formula & space group & functional & threshold energy for direct absorption of 1 per micrometer [eV] & calculated absorption onset relative to the band gap [eV] & threshold energy for direct absorption of 10 per micrometer [eV] & linear absorption coefficient (direct transitions, 589 nm) [per μm] & ideal solar cell efficiency for a 0.5 μm thick absorber with direct absorption only [%] \\
\hline
monoclinic K$_2$TeBr$_6$ & P2$_1$/c, no. 14 & r2SCAN+rVV10 shifted to the HSE06 gap & 3.02 & 0.26 & 3.15 & 0.00 & 3.8 \\